DFT results

According to a learned potential, on slabs that it relaxed and DFT didn't, Sr2H3I (P-3m1) (face: (0 0 1)) has a ⟨γ⟩_Wulff (MLIP-relaxed slabs, not DFT-relaxed) of 0.46 J m-2, a percentage area of the dominant form in the equilibrium habit, from slabs optimised with a machine-learned interatomic potential and not DFT of 69 %, an equilibrium morphology flatness from MLFF-optimised slabs without DFT re-optimisation of 1, an elongation of the Wulff construction from slabs optimized with a machine learning interatomic potential but not with DFT of 1.07, a sphericity of the equilibrium crystal shape from slabs relaxed with a machine-learning potential rather than DFT of 0.89 and an area fraction of {001} facets in the Wulff shape (MLIP-relaxed slabs, no DFT relaxation) of 14 %.
At the a learned potential, on slabs that it relaxed and DFT didn't level, Cu2ZnO4 (I4_1/amd) shows a ⟨γ⟩_Wulff (MLIP-relaxed slabs, not DFT-relaxed) of 1.26 J m-2, a percentage area of the dominant form in the equilibrium habit, from slabs optimised with a machine-learned interatomic potential and not DFT of 58 %, an equilibrium morphology flatness from MLFF-optimised slabs without DFT re-optimisation of 1.75, an elongation of the Wulff construction from slabs optimized with a machine learning interatomic potential but not with DFT of 1 and a sphericity of the equilibrium crystal shape from slabs relaxed with a machine-learning potential rather than DFT of 0.90.
At the a learned potential, on slabs that it relaxed and DFT didn't level, TmScS3 (R-3) shows a ⟨γ⟩_Wulff (MLIP-relaxed slabs, not DFT-relaxed) of 0.69 J m-2, a percentage area of the dominant form in the equilibrium habit, from slabs optimised with a machine-learned interatomic potential and not DFT of 43 %, an equilibrium morphology flatness from MLFF-optimised slabs without DFT re-optimisation of 1.68, an elongation of the Wulff construction from slabs optimized with a machine learning interatomic potential but not with DFT of 1 and a sphericity of the equilibrium crystal shape from slabs relaxed with a machine-learning potential rather than DFT of 0.86.
According to a learned potential, on slabs that it relaxed and DFT didn't, CsFeF4 (P4/mmm) has a ⟨γ⟩_Wulff (MLIP-relaxed slabs, not DFT-relaxed) of 0.39 J m-2, a percentage area of the dominant form in the equilibrium habit, from slabs optimised with a machine-learned interatomic potential and not DFT of 33 %, an equilibrium morphology flatness from MLFF-optimised slabs without DFT re-optimisation of 1.53, an elongation of the Wulff construction from slabs optimized with a machine learning interatomic potential but not with DFT of 1 and a sphericity of the equilibrium crystal shape from slabs relaxed with a machine-learning potential rather than DFT of 0.90.
At the a learned potential, on slabs that it relaxed and DFT didn't level, ZrBH (R-3m) shows a ⟨γ⟩_Wulff (MLIP-relaxed slabs, not DFT-relaxed) of 2.06 J m-2, a percentage area of the dominant form in the equilibrium habit, from slabs optimised with a machine-learned interatomic potential and not DFT of 43 %, an equilibrium morphology flatness from MLFF-optimised slabs without DFT re-optimisation of 1.89, an elongation of the Wulff construction from slabs optimized with a machine learning interatomic potential but not with DFT of 1 and a sphericity of the equilibrium crystal shape from slabs relaxed with a machine-learning potential rather than DFT of 0.86.
According to a learned potential, on slabs that it relaxed and DFT didn't, Ti2Cd2O (P-3m1) (face: (0 0 1)) has a ⟨γ⟩_Wulff (MLIP-relaxed slabs, not DFT-relaxed) of 1.24 J m-2, a percentage area of the dominant form in the equilibrium habit, from slabs optimised with a machine-learned interatomic potential and not DFT of 27 %, an equilibrium morphology flatness from MLFF-optimised slabs without DFT re-optimisation of 1.18, an elongation of the Wulff construction from slabs optimized with a machine learning interatomic potential but not with DFT of 1, a sphericity of the equilibrium crystal shape from slabs relaxed with a machine-learning potential rather than DFT of 0.90 and an area fraction of {001} facets in the Wulff shape (MLIP-relaxed slabs, no DFT relaxation) of 27 %.